Calculated properties

| Formula | Space group | Theory | Average hole effective mass [mₑ] |
|---|---|---|---|
| cubic AlKO2 | - | r2SCAN+rVV10, averaged at 300 K | 2.02 |
| CdBaF4 | #141 | r2SCAN+rVV10, averaged at 300 K | 4.48 |